When C5H8ClN3 (space group C2/m, No. 12) is calculated with r2SCAN + spin-orbit coupling, the energy separation of the spin-split valence bands is 0.00 meV, the valence-band spin-splitting coefficient α is 0.00 eV Å, the energy separation of the spin-split conduction bands is 0.00 meV and the k-linear conduction-band spin-splitting coefficient is 0.00 eV Å.